Crystal  Symmetry  Theory  Result  measured
Lu₂NiAs₂  No. 194  r²SCAN  ρ_calc 9.58 g/cm^3; ΔE vs. competing phases 36 meV/atom; cohesive energy Ec 5.13 eV per atom; electronic DOS g(EF) 0.21 per eV per atom  -
BaCa₂F₆  No. 71  r²SCAN  ρ_calc 3.96 g/cm^3; ΔE vs. competing phases 55 meV/atom; cohesive energy Ec 5.43 eV per atom  -
La₂Au₂Cd  No. 127  r2SCAN+rVV10  ρ_calc 9.95 g/cm^3; ΔE vs. competing phases -1 meV/atom; cohesive energy Ec 4.26 eV per atom; electronic DOS g(EF) 0.80 per eV per atom  -
LiMn₂NSe  No. 123  r²SCAN  ρ_calc 5.03 g/cm^3; ΔE vs. competing phases 120 meV/atom; cohesive energy Ec 3.86 eV per atom  -
Rb₅BiCrO₃  No. 11  r²SCAN  ρ_calc 3.62 g/cm^3; cohesive energy Ec 3.15 eV per atom  -
Mn5O8  C2/m  r2SCAN+rVV10  ρ_calc 5.05 g/cm^3; ΔE vs. competing phases -11 meV/atom; cohesive energy Ec 5.21 eV per atom  density 4.85 g/cm³ (monoclinic, 293 K)
PtI₃  No. 15  r2SCAN+rVV10  ρ_calc 7.21 g/cm^3; ΔE vs. competing phases -4 meV/atom; cohesive energy Ec 2.80 eV per atom  density 7.414 g/cm³
KInP2  C2221  r2SCAN+rVV10  ρ_calc 3.27 g/cm^3; ΔE vs. competing phases 44 meV/atom; cohesive energy Ec 3.10 eV per atom  -
AgInSn2S6  C2/c  r²SCAN  ρ_calc 4.66 g/cm^3; ΔE vs. competing phases 11 meV/atom; cohesive energy Ec 3.48 eV per atom  -
YCo₂Ge₂  No. 139  r²SCAN  ρ_calc 7.54 g/cm^3  -
CoAlV₂O₈  No. 8  r²SCAN  ρ_calc 4.12 g/cm^3; ΔE vs. competing phases 31 meV/atom; cohesive energy Ec 5.76 eV per atom  -
ZnRh3Te6  P-31m  r²SCAN  ρ_calc 8.01 g/cm^3; ΔE vs. competing phases 65 meV/atom; cohesive energy Ec 3.56 eV per atom; electronic DOS g(EF) 0.20 per eV per atom  -
TlCuO₂  No. 63  r2SCAN+rVV10  ρ_calc 7.72 g/cm^3; ΔE vs. competing phases 117 meV/atom; cohesive energy Ec 3.73 eV per atom  -
CuMnP₂S₆  No. 5  r2SCAN+rVV10  ρ_calc 3.14 g/cm^3; ΔE vs. competing phases 26 meV/atom; cohesive energy Ec 3.78 eV per atom  -
Zr₂Co₃Bi₂  No. 115  r²SCAN  ρ_calc 10.28 g/cm^3; ΔE vs. competing phases 239 meV/atom; cohesive energy Ec 4.42 eV per atom; electronic DOS g(EF) 0.28 per eV per atom  -
NaHfON  No. 156  r²SCAN  ρ_calc 7.58 g/cm^3; cohesive energy Ec 5.95 eV per atom  -
1T'-TaTe2  C2/m  r²SCAN  ρ_calc 8.47 g/cm^3; ΔE vs. competing phases 8 meV/atom; cohesive energy Ec 4.58 eV per atom; electronic DOS g(EF) 0.421 per eV per atom  density 9.4 g/cm³
LiAgIn2Te4  I-4  r²SCAN  ρ_calc 5.26 g/cm^3; ΔE vs. competing phases 0 meV/atom; cohesive energy Ec 2.87 eV per atom  -
Cs₄Co₃O₈  No. 81  r2SCAN+U  ρ_calc 4.69 g/cm^3; ΔE vs. competing phases 164 meV/atom; electronic DOS g(EF) 0.36 per eV per atom  -
olivine LiFeAsO₄  -  r2SCAN+U  ρ_calc 4.27 g/cm^3; ΔE vs. competing phases 7 meV/atom  -
Hg₂TaBr₆  No. 2  r2SCAN+rVV10  ρ_calc 6.54 g/cm^3  -
Pd3Cd4Ga  I4/mcm  r²SCAN  ρ_calc 9.76 g/cm^3; ΔE vs. competing phases 69 meV/atom; cohesive energy Ec 2.80 eV per atom; electronic DOS g(EF) 0.28 per eV per atom  -
Rb₂UF₆  No. 63  r²SCAN  ρ_calc 5.46 g/cm^3; ΔE vs. competing phases 9 meV/atom; cohesive energy Ec 5.00 eV per atom  -
Cs₆Fe₂Cl₇F₅  No. 123  r2SCAN+U+rVV10  ρ_calc 3.99 g/cm^3; ΔE vs. competing phases 41 meV/atom  -
HgGeTe5  I-4  r2SCAN+rVV10  ρ_calc 6.63 g/cm^3; ΔE vs. competing phases 28 meV/atom; cohesive energy Ec 2.52 eV per atom  -
B2 SmTl  -  r²SCAN  ρ_calc 10.40 g/cm^3; ΔE vs. competing phases -13 meV/atom; electronic DOS g(EF) 0.61 per eV per atom  -
Y₃NiPd₂Tl₃  No. 189  r²SCAN  ρ_calc 9.88 g/cm^3; cohesive energy Ec 4.12 eV per atom; electronic DOS g(EF) 0.868 per eV per atom  -
NdCrOS  No. 129  r²SCAN  ρ_calc 5.94 g/cm^3  -
monoclinic Cu₂SnS₃  -  r²SCAN  ρ_calc 4.74 g/cm^3; cohesive energy Ec 3.74 eV per atom; electronic DOS g(EF) 0.006 per eV per atom  density 4.708 g/cm³ (monoclinic, single crystal, X-ray density)
LiTiIr₂  No. 123  r²SCAN  ρ_calc 13.65 g/cm^3; ΔE vs. competing phases 15 meV/atom; cohesive energy Ec 5.83 eV per atom; electronic DOS g(EF) 0.37 per eV per atom  -
alpha-NaVO₃  -  r²SCAN  ρ_calc 2.92 g/cm^3; ΔE vs. competing phases -45 meV/atom; cohesive energy Ec 5.36 eV per atom  density 2.91 g/cm³ (α, monoclinic, single crystal, directly measured)
Na₅Mn₃O₈  No. 5  r2SCAN+U  ρ_calc 4.12 g/cm^3; ΔE vs. competing phases 67 meV/atom  -